r2SCAN+rVV10 gives Cl6NaNpPb (P-31c) a magnetic moment of 0.00 μB per formula unit. r2SCAN+rVV10 predicts that AmTe2Tl (R-3m) has a magnetic moment of 0.00 μB per formula unit. DFT-r2SCAN gives NiP (Cmc21) a magnetic moment of 0.00 μB per formula unit. r2SCAN+rVV10 predicts that AcKSe4Si (P21) has a magnetic moment of 0.00 μB per formula unit. HSEsol predicts that Cs2HfCl6 (P-3m1) has a magnetic moment of 0.00 μB per formula unit. v2-sregTM predicts that FePdZr2 (P4/mmm) (remark: other calculations of this phase find no net moment) has a magnetic moment of 0.85 μB per formula unit. DFT-r2SCAN gives Cu2Mg9Te24Zn14 (Pm) a magnetic moment of 0.00 μB per formula unit. r2SCAN+U gives Fe5NaO8 (R3m) a magnetic moment of 10.00 μB per formula unit. DFT-r2SCAN gives IrNi2Cu2 (Imm2) (remark: another spin order may be lower) a magnetic moment of 2.03 μB per formula unit. r2SCAN+rVV10 gives Cu2LiP3S3Si3 (P31) a magnetic moment of 0.00 μB per formula unit. DFT-r2SCAN gives Cu2GaY3 (Cmcm) (remark: the magnetic order is undecided) a magnetic moment of 0.52 μB per formula unit. r2SCAN+U+rVV10 gives Br4CuNa2 (C2/m) a magnetic moment of 0.00 μB per formula unit. AM05 predicts that F6GaInNi (P312) has a magnetic moment of 2.00 μB per formula unit. HSEsol predicts that CsCuSe (Pmma) has a magnetic moment of 0.00 μB per formula unit. r2SCAN+rVV10 gives Pt3Te4 (P-3m1) a magnetic moment of 0.00 μB per formula unit. optB86b-vdW gives Te2W (P-6m2) a magnetic moment of 0.00 μB per formula unit.